1. Ti3NbZn4 (space group Pmmm, orthorhombic): DFT (r2SCAN) unit cell volume (8 atoms) 123.4 Å³
2. YLuO3 (space group P3m1, trigonal): SevenNet-0 (machine-learned potential) cell volume V 66.59 Å³, number of atoms in the cell 5
3. Ba3Ti2O3S4 (space group P63): DFT (r2SCAN) unit cell volume 552.2 Å³, number of atoms in the cell 24
4. SrNbSbS6 (space group P312): DFT (LDA) unit cell volume (9 atoms) 216.6 Å³